{"formula": "MgCd3Te4", "sg": "I-42m", "xc": "DFT-r2SCAN", "constant-volume temperature coefficient of the bandgap at 300 K [meV/K]": -0.42, "electron-phonon zero-point renormalization of the band gap (fixed lattice) [meV]": -47, "fixed-lattice el-ph ΔEg(300 K) including ZPR [meV]": -150}
{"formula": "CaF8Li2Y", "sg": "I-4, tetragonal", "xc": "DFT-r2SCAN", "heat of formation [eV per atom]": -3.5}
{"formula": "Tl2YGaCl6", "sg": "R-3", "xc": "r²SCAN+rVV10", "distance between the nearest yttrium and chlorine atoms [Å]": 2.62, "distance between the nearest gallium and chlorine atoms [Å]": 2.93, "distance between the nearest thallium and chlorine atoms [Å]": 3.17}
{"formula": "Ga3InN4", "sg": "P3m1, trigonal", "case": "n-type carriers", "xc": "r²SCAN+SOC", "peak relaxation-time-normalized power factor at 300 K [×10¹⁰ W/(m K² s)]": 1.5, "peak relaxation-time-normalized power factor at 600 K [×10¹⁰ W/(m K² s)]": 4.0, "peak relaxation-time-normalized power factor at 900 K [×10¹⁰ W/(m K² s)]": 7.2}
{"formula": "PHF4 (tetrafluorophosphorane)", "sg": "Fmm2, orthorhombic", "xc": "r²SCAN+rVV10", "bulk modulus [GPa]": 13}
{"formula": "kappa-phase BRe4Zr9", "xc": "DFT-r2SCAN", "lightness (L*)": 80, "a* (CIELAB colour)": -1, "b* value": 1, "C*ab": 1}
{"formula": "NpF5", "sg": "C2/c", "xc": "r²SCAN+rVV10", "ΔE_hull [meV/atom]": 43, "energy of cohesion [eV per atom]": 5.11, "crystal density [g/cm³]": 5.90, "formation energy per atom including spin-orbit coupling [eV per atom]": -3.581}
{"formula": "K3O6Sc2Tl", "sg": "C2/m, monoclinic", "xc": "DFT-r2SCAN", "Sc 3d electron count per atom (filled states)": 1.2, "scandium 3d band centre (filled states only, valence band top at zero) [eV]": -1.94, "O 2p electron count per atom (filled states)": 5.1, "oxygen 2p band centre (filled states only, valence band top at zero) [eV]": -1.39}